compound; symmetry; case; method; valence band maximum below the vacuum level [eV]
In2BP3O12(10-11) slab; P63/m; terminated by half a plane of O over P, from the bulk band edges; r²SCAN; 8.3
CuNa2KO2(100) slab; I4mm; terminated by CuNa2KO2 over CuNa2KO2, from the bulk band edges; r²SCAN; 3.0
NaGaN4H8(010) slab; P21/c; terminated by 2 H (out of N6H4) over N (out of NaGaNH2), 2 H, H, NaGaH2 (out of NaGaNH2), H, N6H2 (out of N6H4), H and NaGaNH2, from the bulk band edges; HSE06; 6.4
Al2Ge2O7(010) slab; P21/c; 14.4 Å slab; LDA; 8.1